Computed values

Within PBEsol+D3, HgAu2SiS3Se (Cm, No. 8) is found to have a conventional cell volume (Z = 2) of 339.1 Å³.
Within DFT-PBEsol, AgCu2 (I4/mmm, No. 139) is found to have a conventional cell volume (Z = 2) of 79.51 Å³ and a volume per atom of 13.25 Å³.
Within r2SCAN+U, La3Ga2CrO9 (C2) is found to have a conventional cell volume (Z = 4) of 707.4 Å³.
ScInO3 (R32) was studied in DFT-r2SCAN, where its conventional cell volume (hexagonal axes, 30 atoms) equals 370.0 Å³.
Within DFT-PBEsol, ScYSi2O7 (C2, No. 5) is found to have a conventional cell volume (Z = 2) of 266.8 Å³.
CdLa2O4 (Fd-3m, No. 227) was studied in DFT-r2SCAN, where its conventional cell volume equals 1017 Å³ and its number of atoms in the cell equals 56.
LaCl3 (lanthanum chloride) (P63/mmc, No. 194) was studied in DFT-PBEsol, where its conventional cell volume equals 187.9 Å³ and its number of atoms in the cell equals 8.
CrHfGe (P-62m, No. 189) was studied in DFT-r2SCAN, where its conventional cell volume equals 147.5 Å³, its number of atoms in the cell equals 9 and its volume per atom equals 16.39 Å³.
Sn4MnMg (I4/mcm, No. 140) was studied in DFT-r2SCAN, where its conventional cell volume equals 555.1 Å³, its number of atoms in the cell equals 24 and its volume per atom equals 23.13 Å³.
MgTe9 (C2) was studied in r2SCAN+rVV10, where its conventional cell volume equals 1327 Å³ and its number of formula units Z equals 4.
ZrPtSi (Pnma) was studied in PET-OMAD-S (machine-learned potential), where its conventional cell volume (12 atoms) equals 192.6 Å³.
Within DFT-PBEsol, anti-CdI2-type tantalum hemicarbide is found to have a conventional cell volume of 40.83 Å³ and a number of atoms in the cell of 3.
Within DFT-r2SCAN, W3NaCN3 (P-3m1, No. 164) is found to have a conventional cell volume of 168.3 Å³ and a number of atoms in the cell of 16.
Within DFT-r2SCAN, Cu4Ti3Si4 (Immm, No. 71) is found to have a conventional cell volume (22 atoms) of 297.9 Å³.
Within r2SCAN+rVV10, MgB2C2 (Cmce, No. 64) is found to have a conventional cell volume (Z = 16) of 756.8 Å³ and a volume per atom of 9.460 Å³.
Within MEAM (force field), hcp cobalt (P63/mmc, No. 194) is found to have a conventional cell volume (2 atoms) of 22.09 Å³.